- CuGe3P4 (Pmn21): r2SCAN (remark: metallic, and in good metals electrons carry most of the heat) B/G ratio 1.73, v_l 5.84 km s⁻¹, transverse acoustic velocity 3.34 km s⁻¹, average sound speed v_avg 3.71 km s⁻¹, Debye temperature 410 K, κ_L,min 0.96 W/(m·K)